Simulation summary

Task: estimate the HSE12s result for zinc blende CdSe (ε_biax = +2.4% in the (110) plane, all other strains zero).
Answer: calculated VBM–CBM gap 1.4 eV
In the lab, unstrained CdSe (sphalerite, F-43m) shows a band gap of 1.7 eV (300 K, direct).

Task: estimate the r²SCAN result for Ba2O3 (I41/amd).
Answer: calculated VBM–CBM gap 2.9 eV

Q: What does r²SCAN give for CaGaPRu2 (I4mm)?
A: The calculated VBM–CBM gap is 0.0 eV.

Task: estimate the HSE06 result for C3H9Cl4SSb (C2/c).
Answer: calculated VBM–CBM gap 3.8 eV

Q: What does HSE06 give for B5LiNa2O14P2 (P21/m)?
A: The calculated VBM–CBM gap is 7.3 eV.

Q: What does LC-ωPBE give for KNaPb2Br6 (R3) (+0.8% uniaxial strain along [1-100])?
A: The calculated VBM–CBM gap is 7.9 eV.

Task: estimate the HSE06 result for a random substitutional alloy of Fe1.75V0.25O3 (R-3c).
Answer: calculated VBM–CBM gap 2.2 eV

Q: What does rSCAN give for Na2Ba2UO2S4 (P-1) (+1.5% biaxial strain in the (001) plane)?
A: The calculated VBM–CBM gap is 1.4 eV.

Task: estimate the HSE06 result for ScLuO3 (R-3c).
Answer: calculated VBM–CBM gap 4.7 eV

Q: What does rev-vdW-DF2 give for F40Sb7Ta (P-1)?
A: The calculated VBM–CBM gap is 3.7 eV.

Task: estimate the HSE06 result for C16H10F10KNO (P-1).
Answer: calculated VBM–CBM gap 3.6 eV

Q: What does r²SCAN give for Li3O3Rh (R-3)?
A: The calculated VBM–CBM gap is 2.0 eV.

Task: estimate the DD-r2SCANH result for O2S (Aea2).
Answer: calculated VBM–CBM gap 6.7 eV

Task: estimate the HSE06 result for C13H11Cl2NO4 (P-1).
Answer: calculated VBM–CBM gap 2.3 eV

Task: estimate the BEEF-vdW result for CdIr3La2Si4 (P-4m2) (under 1.5 GPa pressure).
Answer: calculated VBM–CBM gap 0.0 eV

Q: What does HSE06 give for AcNpPO2 (Cmcm)?
A: The calculated VBM–CBM gap is 0.0 eV.

Q: What does TPSS give for CdSe3Sn2 (P-3m1) (remark: doubtful: the gap is so narrow that the bands may be crossed or inverted)?
A: The calculated VBM–CBM gap is 0.1 eV.

Task: estimate the r²SCAN result for Al2Co2PtTi (Amm2) (cell parameters taken from TiCo2NiAl2).
Answer: calculated VBM–CBM gap 0.0 eV

Q: What does r2SCAN+rVV10 give for C5H9DyN2O8 (C2221) (remark: 4f levels left out)?
A: The calculated VBM–CBM gap is 5.1 eV.

Q: What does HSE12+SOC give for LuMo5 (P4/mmm)?
A: The calculated VBM–CBM gap is 0.0 eV.

Q: What does HSE06 give for RbCsMgBr3Cl (Imm2)?
A: The calculated VBM–CBM gap is 5.2 eV.

Q: What does HSE06 give for FeH6Li3Na (R-3m)?
A: The calculated VBM–CBM gap is 3.7 eV.

Task: estimate the HSE06 result for BiCa4NTe (Cmcm).
Answer: calculated VBM–CBM gap 1.3 eV

Q: What does GW (G0W0 from HSE06) give for MgS5Zn4 (P3m1)?
A: The calculated VBM–CBM gap is 4.2 eV.